Simulation summary

triclinic C$_{12}$H$_{10}$Cl$_2$N$_2$ [P$\bar{1}$] was studied in r2SCAN+rVV10, where its energy spacing of the two uppermost valence bands equals 0.01 eV.
Within r²SCAN, α-CaAlF$_5$ [C2/c] is found to have an energy spacing of the two uppermost valence bands of 0.00 eV.